DFT results

We ran r2SCAN+U+rVV10 on Cl6 Mn1 Ni1 Rb2 (space group P4/mmm) and found that its formation energy from the elements is -1.73 eV atom⁻¹.